Computed values

Task: estimate the r2SCAN result for MoCr3N in Pm-3m.
Answer: conventional cell volume (Z = 1) 58.05 Å³ and volume per atom 11.61 Å³

Q: What does HSE06 give for tetragonal LiAlSe2 in I-42d?
A: The conventional cell volume is 370.2 Å³, the number of formula units Z is 4 and the volume per atom is 23.14 Å³.